First-principles data

Pb2TiFeO6 (space group P4/mmm) by r2SCAN+rVV10 => unit cell volume (10 atoms) 117.5 Å³, volume per atom 11.75 Å³
ferroelectric lithium niobate (space group R3c) by PET-OMat-S+D3(BJ) (machine-learned potential) => unit cell volume (hexagonal axes, Z = 6) 321.6 Å³, volume per atom 10.72 Å³